Computed values

With r2SCAN, we obtain for the V_Ge–Si_Ge pair in alpha-quartz germanium dioxide (P3_121) (remark: Si_Ge–v_Ge(-4) may not be converged; Si_Ge–v_Ge can rearrange into a lower defect) a metastable transition level above valence band (-3/-4) of 3.42 eV.
Calculations on VMn2Al3 (P4mm) with r2SCAN yield an interband ε2 (0.5 eV) of 36, an interband ε2 (0.75 eV) of 40, an interband ε2 (1 eV) of 34, an interband ε2 (1.25 eV) of 27, an interband ε2 (1.5 eV) of 25 and an interband ε2 (2 eV) of 19.
Calculations on LaAgSbF (P4/nmm) with r2SCAN yield a mean Bader basin volume (La) of 21.2 Å³, a mean Bader basin volume (Ag) of 20.2 Å³, a mean Bader basin volume (Sb) of 31.2 Å³ and a mean Bader basin volume (F) of 13.2 Å³.
Calculations on P63/mmc Mg(0001) on P4/mbm Nb3B2(100) with r2SCAN+rVV10 yield a work of separation of 2.37 J/m², a shortest distance across of 2.37 Å and a contact potential of -0.142 eV.
Calculations on the point defect Al_Mg in Mg4Sb2O9 (P-3c1) (4d site at (1/3, 2/3, 0.02), at the chemical potential limit minimizing the defect formation energy) with r2SCAN with HSE06 band edges (remark: further charges may be stable) yield a formation energy with Fermi level in mid gap of -0.03 eV.
With r2SCAN, we obtain for K2PtS2 (Immm) a gap slope with pressure of 21.5 meV/GPa, a calculated gap slope with log volume of -0.81 eV, a calculated least direct gap slope with log volume of -1.21 eV and a hydrostatic bulk modulus of 37.5 GPa.
With r2SCAN, we obtain for the (100) surface plane of ScHf3C4 (Pm-3m) a surface energy of 1.82 J/m².
Calculations on Mn3Ir (P6_3/mmc) with r2SCAN yield a highest phonon frequency of 275 cm-1, a mean phonon frequency of 171 cm-1, a Debye temperature of the mean phonon frequency of 328 K, a widest phonon gap of 0 cm-1, a zero point energy of 31.8 meV/atom and an isochoric specific heat at 298 K of 0.263 J/(g K).
With r2SCAN+rVV10, we obtain for Sc2S2ICl (Pmm2) a mean Bader basin volume (Sc) of 10.2 Å³, a mean Bader basin volume (S) of 28.9 Å³, a mean Bader basin volume (I) of 46.7 Å³ and a mean Bader basin volume (Cl) of 32.1 Å³.
Calculations on KBiSn2F8 (P2/m) with r2SCAN+rVV10 yield a hole mass (along c) of 0.81 m_e and a hole mass (along b) of 1.5 m_e.
Calculations on holes in (NH4)2SrFe(CN)6·2H2O (C2/c) with HSE06 with spin–orbit coupling (remark: The holes are so heavy that they may hop rather than move in bands, which the calculation assumes) yield a Seebeck coefficient at 300 K (doping 1e+18 per cm³) of 724 μV/K, a Seebeck coefficient at 300 K (doping 1e+19 per cm³) of 526 μV/K, a Seebeck coefficient at 300 K (doping 1e+20 per cm³) of 330 μV/K and a Seebeck coefficient at 300 K (doping 1e+21 per cm³) of 143 μV/K.
With HSE06 with spin–orbit coupling, we obtain for holes in BaAs2 (Pc) a Seebeck coefficient at 900 K (doping 1e+18 per cm³) of -33 μV/K, a Seebeck coefficient at 900 K (doping 1e+19 per cm³) of 493 μV/K, a Seebeck coefficient at 900 K (doping 1e+20 per cm³) of 364 μV/K and a Seebeck coefficient at 900 K (doping 1e+21 per cm³) of 169 μV/K.